DFT (r2SCAN) gives CaIn₂TiO₆ (space group Pnma, no. 62) a net moment of 0.00 μB per atom.
DFT (r2SCAN) gives K₂TlNpF₈ (space group I4̄m2, no. 119) a net moment of 0.17 μB per atom.
r²SCAN+U+rVV10 predicts that CoIF₂ (space group C2/m, no. 12) has a net moment of 0.00 μB per atom.
r²SCAN+U predicts that AgGaV₂O₇ (space group P1̄, no. 2) has a net moment of 0.00 μB per atom.
r²SCAN+rVV10 gives Y₂Ge₃Te₆ (space group C2/m, no. 12) a net moment of 0.00 μB per atom.
HSE12 predicts that the (001) face of Mn₅Ga₆ (space group Immm, no. 71) (17.7 Å film) has a net moment of 1.75 μB per atom.
r²SCAN+rVV10 predicts that MnCo3Ga2 (space group P2/m) has a net moment of 0.92 μB per atom.
DFT (r2SCAN) gives Eu₂VMoO₈ (space group I4̄, no. 82) a net moment of 1.08 μB per atom.